Calculated properties

Q: What does r²SCAN+U give for FeNiMg₁₄O₁₆ in P4/mmm, tetragonal?
A: The largest sphere-integrated spin magnetisation is 3.43 μB.

Q: What does r²SCAN+U give for olivine MnLiAsO₄?
A: The largest sphere-integrated spin magnetisation is 4.24 μB and the altermagnetic stabilisation energy, min E_other − min E_AM is -2.6 meV per magnetic atom.